DFT results

orthorhombic BaAu3Ga2 (space group Cmcm)
functional: DFT (r2SCAN)
volume-normalized absorption cross section of a small nanosphere in water (400–700 nm): 19 μm²/μm³
volume-normalized absorption cross section of a small nanosphere in water (700–1350 nm): 5.5 μm²/μm³

Cr3Fe3GeAs2 (space group P-62m)
functional: DFT (r2SCAN)
volume-normalized absorption cross section of a small nanosphere in water (400–700 nm): 14 μm²/μm³
volume-normalized absorption cross section of a small nanosphere in water (700–1350 nm): 6.4 μm²/μm³

cubic TaNi3S4 (space group P-43m)
functional: DFT (r2SCAN)
volume-normalized absorption cross section of a small nanosphere in water (400–700 nm): 7.2 μm²/μm³
volume-normalized absorption cross section of a small nanosphere in water (700–1350 nm): 12 μm²/μm³

tetragonal Pd12Al3Sb (space group P4/mmm)
functional: DFT (r2SCAN)
volume-normalized absorption cross section of a small nanosphere in water (400–700 nm): 13 μm²/μm³
volume-normalized absorption cross section of a small nanosphere in water (700–1350 nm): 3.7 μm²/μm³

orthorhombic HfMo5 (space group Cmmm)
functional: DFT (r2SCAN)
volume-normalized absorption cross section of a small nanosphere in water (400–700 nm): 10 μm²/μm³
volume-normalized absorption cross section of a small nanosphere in water (700–1350 nm): 3.8 μm²/μm³

orthorhombic CaPd (space group Pnma)
functional: DFT (r2SCAN)
volume-normalized absorption cross section of a small nanosphere in water (400–700 nm): 29 μm²/μm³
volume-normalized absorption cross section of a small nanosphere in water (700–1350 nm): 5.8 μm²/μm³

monoclinic MgSnP (space group C2/m)
functional: r2SCAN+rVV10
volume-normalized absorption cross section of a small nanosphere in water (400–700 nm): 6.6 μm²/μm³
volume-normalized absorption cross section of a small nanosphere in water (700–1350 nm): 3.2 μm²/μm³

tetragonal Y3Ag (space group P4/mmm)
functional: DFT (r2SCAN)
volume-normalized absorption cross section of a small nanosphere in water (400–700 nm): 25 μm²/μm³
volume-normalized absorption cross section of a small nanosphere in water (700–1350 nm): 7.2 μm²/μm³

tetragonal Ti2TaAg (space group P4/mmm)
functional: DFT (r2SCAN)
volume-normalized absorption cross section of a small nanosphere in water (400–700 nm): 16 μm²/μm³
volume-normalized absorption cross section of a small nanosphere in water (700–1350 nm): 3.8 μm²/μm³

DyPtIn (space group P-62m)
functional: DFT (r2SCAN)
volume-normalized absorption cross section of a small nanosphere in water (400–700 nm): 15 μm²/μm³
volume-normalized absorption cross section of a small nanosphere in water (700–1350 nm): 7.4 μm²/μm³

hexagonal Cu10Ge3 (space group P63/m)
functional: DFT (r2SCAN)
volume-normalized absorption cross section of a small nanosphere in water (400–700 nm): 16 μm²/μm³
volume-normalized absorption cross section of a small nanosphere in water (700–1350 nm): 4.3 μm²/μm³

orthorhombic Ta2Nb10RuAu3 (space group Pmmm)
functional: DFT (r2SCAN)
volume-normalized absorption cross section of a small nanosphere in water (400–700 nm): 10 μm²/μm³
volume-normalized absorption cross section of a small nanosphere in water (700–1350 nm): 3.0 μm²/μm³

tetragonal Hf3Cu (space group P4/mmm)
functional: DFT (r2SCAN)
volume-normalized absorption cross section of a small nanosphere in water (400–700 nm): 17 μm²/μm³
volume-normalized absorption cross section of a small nanosphere in water (700–1350 nm): 4.4 μm²/μm³

Ti2NbMo3 (space group Cmmm)
functional: DFT (r2SCAN)
volume-normalized absorption cross section of a small nanosphere in water (400–700 nm): 13 μm²/μm³
volume-normalized absorption cross section of a small nanosphere in water (700–1350 nm): 3.8 μm²/μm³

shandite-type Rh3Pb2Se2
functional: DFT (r2SCAN)
volume-normalized absorption cross section of a small nanosphere in water (400–700 nm): 12 μm²/μm³
volume-normalized absorption cross section of a small nanosphere in water (700–1350 nm): 5.7 μm²/μm³

tetragonal Nb3As2 (space group P4/m)
functional: DFT (r2SCAN)
volume-normalized absorption cross section of a small nanosphere in water (400–700 nm): 14 μm²/μm³
volume-normalized absorption cross section of a small nanosphere in water (700–1350 nm): 4.8 μm²/μm³

hexagonal Tm2Ni12P7 (space group P-6)
functional: DFT (r2SCAN)
volume-normalized absorption cross section of a small nanosphere in water (400–700 nm): 18 μm²/μm³
volume-normalized absorption cross section of a small nanosphere in water (700–1350 nm): 6.3 μm²/μm³

orthorhombic Ca2Ga3 (space group Fdd2)
functional: DFT (r2SCAN)
volume-normalized absorption cross section of a small nanosphere in water (400–700 nm): 17 μm²/μm³
volume-normalized absorption cross section of a small nanosphere in water (700–1350 nm): 4.4 μm²/μm³

La2Pd3GaAl4 (space group P-4m2)
functional: DFT (r2SCAN)
volume-normalized absorption cross section of a small nanosphere in water (400–700 nm): 24 μm²/μm³
volume-normalized absorption cross section of a small nanosphere in water (700–1350 nm): 5.4 μm²/μm³

hexagonal ThGaAl (space group P-6m2)
functional: DFT (r2SCAN)
volume-normalized absorption cross section of a small nanosphere in water (400–700 nm): 13 μm²/μm³
volume-normalized absorption cross section of a small nanosphere in water (700–1350 nm): 3.8 μm²/μm³

Sc2ZrPd4Ge4 (space group Immm)
functional: DFT (r2SCAN)
volume-normalized absorption cross section of a small nanosphere in water (400–700 nm): 14 μm²/μm³
volume-normalized absorption cross section of a small nanosphere in water (700–1350 nm): 4.9 μm²/μm³

orthorhombic La6RuAg5 (space group Cmmm)
functional: DFT (r2SCAN)
volume-normalized absorption cross section of a small nanosphere in water (400–700 nm): 20 μm²/μm³
volume-normalized absorption cross section of a small nanosphere in water (700–1350 nm): 7.7 μm²/μm³

tetragonal Ca2Pt7InP3 (space group I-4m2)
functional: DFT (r2SCAN)
volume-normalized absorption cross section of a small nanosphere in water (400–700 nm): 18 μm²/μm³
volume-normalized absorption cross section of a small nanosphere in water (700–1350 nm): 3.9 μm²/μm³

orthorhombic BaCaSi2 (space group Amm2)
functional: DFT (r2SCAN)
volume-normalized absorption cross section of a small nanosphere in water (400–700 nm): 12 μm²/μm³
volume-normalized absorption cross section of a small nanosphere in water (700–1350 nm): 5.7 μm²/μm³

PrMg (space group Pm-3m)
functional: DFT (r2SCAN)
volume-normalized absorption cross section of a small nanosphere in water (400–700 nm): 19 μm²/μm³
volume-normalized absorption cross section of a small nanosphere in water (700–1350 nm): 4.8 μm²/μm³

orthorhombic Tm3Cu4Si4 (space group Immm)
functional: DFT (r2SCAN)
volume-normalized absorption cross section of a small nanosphere in water (400–700 nm): 12 μm²/μm³
volume-normalized absorption cross section of a small nanosphere in water (700–1350 nm): 5.1 μm²/μm³

cubic MnIrZn2 (space group Fm-3m)
functional: DFT (r2SCAN)
volume-normalized absorption cross section of a small nanosphere in water (400–700 nm): 13 μm²/μm³
volume-normalized absorption cross section of a small nanosphere in water (700–1350 nm): 5.2 μm²/μm³

hexagonal close-packed aluminum
functional: DFT (r2SCAN)
volume-normalized absorption cross section of a small nanosphere in water (400–700 nm): 1.6 μm²/μm³
volume-normalized absorption cross section of a small nanosphere in water (700–1350 nm): 0.59 μm²/μm³

monoclinic CuAuZn4 (space group C2/m)
functional: DFT (r2SCAN)
volume-normalized absorption cross section of a small nanosphere in water (400–700 nm): 13 μm²/μm³
volume-normalized absorption cross section of a small nanosphere in water (700–1350 nm): 2.4 μm²/μm³

tetragonal SrCa2ZnN (space group P4/mmm)
functional: r2SCAN+rVV10
volume-normalized absorption cross section of a small nanosphere in water (400–700 nm): 16 μm²/μm³
volume-normalized absorption cross section of a small nanosphere in water (700–1350 nm): 12 μm²/μm³

Sr2Pd3Al4Si (space group P-4m2)
functional: DFT (r2SCAN)
volume-normalized absorption cross section of a small nanosphere in water (400–700 nm): 27 μm²/μm³
volume-normalized absorption cross section of a small nanosphere in water (700–1350 nm): 4.7 μm²/μm³

orthorhombic Mg2Pt4Ga3 (space group Cmce)
functional: DFT (r2SCAN)
volume-normalized absorption cross section of a small nanosphere in water (400–700 nm): 20 μm²/μm³
volume-normalized absorption cross section of a small nanosphere in water (700–1350 nm): 3.9 μm²/μm³